First-principles data

Within r2SCAN meta-GGA, Gd6PdZn3 (Immm) is found to have a cell volume V (Z = 4) of 1030 Å³ and a volume per atom of 25.76 Å³.

Si$_3$CO$_8$ (P1, No. 1) was studied in r2SCAN meta-GGA, where its cell volume V equals 167.8 Å³ and its number of atoms in the cell equals 12.

Within HISS, ScRh4Ga3 (R-3m) is found to have a cell volume V (hexagonal axes, Z = 3) of 334.1 Å³.

Au$_2$Se$_3$ (auric selenide) (C2/c, No. 15) was studied in r²SCAN+rVV10, where its cell volume V (Z = 4) equals 491.0 Å³.

Within r2SCAN meta-GGA, WVN$_2$ (P3m1, No. 156) is found to have a cell volume V of 44.99 Å³ and a number of atoms in the cell of 4.

Within DFT-LDA, Pb$_3$S$_2$Te (I4/mmm, No. 139) is found to have a cell volume V (Z = 2) of 331.7 Å³.

Sr$_2$ZrTiO$_6$ (P4/mmm, No. 123) was studied in DFT-LDA, where its cell volume V (10 atoms) equals 126.0 Å³.

Al3PAsSb (C2221) was studied in MACE-MPA-0 (machine-learned potential), where its cell volume V equals 579.4 Å³, its number of atoms in the cell equals 24 and its volume per atom equals 24.14 Å³.

Within DFT (PBE), Fe2Co3Pt3 (P-4m2) is found to have a cell volume V (Z = 1) of 104.9 Å³.

Zr$_{21}$S$_8$ (I4/m, No. 87) was studied in r2SCAN meta-GGA, where its cell volume V (Z = 2) equals 1148 Å³.

Within r2SCAN meta-GGA, K2PbNi2(CN)4 (Fmm2) is found to have a cell volume V of 916.8 Å³ and a number of formula units Z of 4.

demicheleite-(I) (bismuth sulfide iodide) (Pnma, No. 62) was studied in r²SCAN+D4, where its cell volume V (Z = 4) equals 377.4 Å³.

Within optB86b-vdW, Mg$_5$InAl (P4/mmm, No. 123) is found to have a cell volume V of 163.1 Å³ and a number of formula units Z of 1.

Within optB86b-vdW, NiCr$_2$O$_4$ (nickel(II) chromite) (Fd$\bar{3}$m, No. 227) is found to have a cell volume V of 562.8 Å³ and a number of atoms in the cell of 56.

Within r²SCAN+rVV10, B2 ScCo is found to have a cell volume V (2 atoms) of 30.56 Å³ and a volume per atom of 15.28 Å³.

NaGdHgO3 (P21/m) was studied in r2SCAN meta-GGA, where its cell volume V (12 atoms) equals 187.4 Å³.

Within r²SCAN+D4, Rb$_5$AgO$_2$Te (P4/mmm, No. 123) is found to have a cell volume V of 304.2 Å³ and a number of formula units Z of 1.

cubic barium silicide was studied in DFT (PBE), where its cell volume V equals 307.4 Å³ and its number of formula units Z equals 4.

Within r²SCAN+D3, La2Br3Cl3 (P-6) is found to have a cell volume V (8 atoms) of 228.2 Å³.

Within DFT (PBEsol), In$_2$AlN$_3$ (P3m1, No. 156) is found to have a cell volume V (6 atoms) of 82.60 Å³.

Within r2SCAN meta-GGA, B$_2$AsP (I$\bar{4}$2d, No. 122) is found to have a cell volume V of 202.1 Å³ and a number of formula units Z of 4.

GaAl$_3$As$_4$ (Cm, No. 8) was studied in GFN1-xTB (tight binding), where its cell volume V equals 355.7 Å³ and its number of formula units Z equals 2.

Within rVV10, Hg$_3$As$_2$Cl$_2$ (P$\bar{1}$, No. 2) is found to have a cell volume V of 207.3 Å³ and a number of atoms in the cell of 7.

MoAs2 (C2/m) was studied in PET-OMat-S (machine-learned potential), where its cell volume V (12 atoms) equals 206.1 Å³.